Computed values

According to r2SCAN, Hf2Ru (P4/mmm) has a cell volume V (Z = 2) of 110.9 Å³.
At the PBEsol level, Be2Mg2Se3Te (R3m) shows a unit cell volume (hexagonal axes, 24 atoms) of 545.5 Å³ and a volume per atom of 22.73 Å³.
At the PBEsol level, PdZnIn4 (P4/mmm) shows a volume of the unit cell of 131.7 Å³ and a number of formula units Z of 1.
According to PBEsol, rock-salt CdTe (Fm-3m) has a unit cell volume of 216.5 Å³ and a number of formula units Z of 4.
According to r2SCAN+rVV10, Cu2MnAl Heusler alloy (Fm-3m) has a unit cell volume of 204.0 Å³ and a number of atoms in the cell of 16.
At the r2SCAN level, TiNbC (R-3m) shows a volume of the unit cell (hexagonal axes) of 246.8 Å³, a number of atoms in the cell of 18 and a volume per atom of 13.71 Å³.
According to PET-OMAD-S (machine-learned potential), Nb5Sn (Cmmm) has a conventional cell volume (12 atoms) of 216.3 Å³.
At the PBEsol level, Sr2RhH5 (I4mm) shows a cell volume of 213.9 Å³ and a number of formula units Z of 2.
According to rev-vdW-DF2, GST124 (R3m) has a unit cell volume (hexagonal axes) of 654.8 Å³, a number of atoms in the cell of 21 and a volume per atom of 31.18 Å³.
At the PBE+U level, EuLu2O4 (Pnma) shows a volume of the conventional unit cell of 392.0 Å³, a number of formula units Z of 4 and a volume per atom of 14.00 Å³.
At the PET-OMAD-S (machine-learned potential) level, L10 PdZn (P4/mmm) shows a unit cell volume (2 atoms) of 27.41 Å³.
According to r2SCAN, RuCo4NiPt2 (R-3m) has a unit cell volume (hexagonal axes) of 309.7 Å³, a number of formula units Z of 3 and a volume per atom of 12.90 Å³.